{"compound": "Ga3 Ti1 Zn3", "space_group": "R-3m, No. 166", "method": "DFT (r2SCAN)", "remark": "metallic, and in good metals electrons carry most of the heat", "κe (Wiedemann–Franz, 300 K) [W/mK]": 45, "Pugh ratio (K/G)": 1.70, "longitudinal sound velocity [km/s]": 5.00, "transverse sound velocity [km/s]": 2.87, "average sound velocity [km/s]": 3.19, "ΘD [K]": 373, "minimum phonon thermal conductivity [W/mK]": 0.92}